RhY in Cmcm was studied in r2SCAN+rVV10, where its net magnetisation equals 0.00 μB per formula unit.
Within DFT (r2SCAN), Cr5V3Li4O16 in Cm (remark: another spin order may be lower) is found to have a magnetic moment of 17.00 μB per formula unit.
Within DFT (r2SCAN), WBa2S5 in I4mm is found to have a total magnetic moment of 0.00 μB/formula unit.
Within DFT (r2SCAN), Lu2H2TeSe in Pmc21 is found to have a total magnetic moment per formula unit of 0.00 μB.
Within DFT (r2SCAN), PbNa2Ge2O7 in C2/c is found to have a magnetic moment of 0.00 μB/formula unit.
Within DFT (r2SCAN), CdCu2GeSe2S2 in C2 is found to have a net moment of 0.00 μB/formula unit.
Within r2SCAN+rVV10, BiLi7Te2 in I4/mmm is found to have a total magnetic moment of 0.00 μB per formula unit.
Within DFT (r2SCAN), IrMn5 in C2/m is found to have a total spin moment of 0.00 μB per formula unit.